With r2SCAN, we obtain for tetragonal Li8N2Se (I4_1md) a mean on site force constant (Li) of 75 N/m, a mean on site force constant (N) of 154 N/m and a mean on site force constant (Se) of 54 N/m. With r2SCAN, we obtain for orthorhombic NbAl4 (Cmcm) a volume of 15.9 Å³ per atom. With revTPSS, we obtain for FeCoAl4O8 (F-43m) (remark: not the ground state) a density of states within about 0.4 eV of the Fermi level of 0.252 states/eV per atom, a spin polarisation near the Fermi level of -100 % and a largest spin moment on one atom of 3.496 μB. Calculations on triclinic C16H16ClNO2 (P-1) with r2SCAN+rVV10 yield an energy above hull of 226 meV/atom, a cohesive energy of 4.93 eV/atom and a density of 1.45 g/cm³. Calculations on tetragonal YCu8Zn4 (I4/mmm) with r2SCAN yield a plasma frequency of 5.71 eV, a rms Fermi velocity of 7.25 ×10⁵ m/s, a resistivity times mean free path of 11.6 ×10⁻¹⁶ Ω m², a lowest plasma frequency of 5.12 eV, a highest plasma frequency of 5.98 eV and a resistivity times mean free path along best axis of 10.6 ×10⁻¹⁶ Ω m². With r2SCAN+U, we obtain for triclinic MnFeTi2O6 (P1) (at 600 K) a frequency below which heat is carried (50%) of 76 cm-1 and a frequency below which heat is carried (90%) of 237 cm-1. Calculations on tetragonal ZrPt2Ag (I4/mmm) with r2SCAN yield a lowest optical phonon at the zone centre (negative if imaginary) of 116.3 cm⁻¹, a resistivity from phonons at 300 K (in the basal plane) of 12.45 μΩ cm, a resistivity from phonons at 300 K (along c) of 6.644 μΩ cm, an electron-phonon coupling constant λ of 0.170 and an electrons' mean free path at 300 K of 16.29 nm. With r2SCAN shifted to the HSE06 gap + SOC, we obtain for monoclinic Li3Y2ScTe6 (C2/m) a refractive index at long wavelengths of 2.81, an electronic permittivity of 7.90, a refractive index at 589 nm of 3.45, a birefringence at long wavelengths of 0.162, a birefringence at 589 nm of 0.474 and an onset of direct absorption at 1 per μm of 2.03 eV. With HSE06, we obtain for the (10-1) surface of K3NdV2O8 (P21/m) (ending in KO3 over KV, from the bulk band edges) (remark: 4f levels left out) a surface electron affinity of 1.36 eV. As measured, CdI2 (α (C6), P-3m1) has a density of 5.67 g/cm³. With r2SCAN+rVV10, we obtain for 6H-CdI2 (P3m1) a density of 5.649 g/cm³, a mean distance to the nearest neighbour of 2.995 Å, a lattice constant a of 4.246 Å, a lattice constant c of 20.68 Å and a mean distance from the Cd site to its 6 nearest neighbours of 2.995 Å. Calculations on orthorhombic SrPbO3 (Pnma) with r2SCAN shifted to the HSE06 gap yield a calculated onset above band gap of 0.47 eV, an onset of direct absorption at 10 per μm of 2.21 eV, a direct absorption at 589 nm of 8.5 per μm and an efficiency of an ideal solar cell 0.5 μm thick by direct absorption of 18.4 %. Calculations on Y2RhIrSi4 (Amm2) with r2SCAN yield a width of hyperbolic range of 0.00 eV and a mean interband ε2 from 800 to 2500 nm of 26.